At the r2SCAN+rVV10 level, Heusler AlZrPd2 shows a total magnetic moment per atom of 0.00 μB per atom.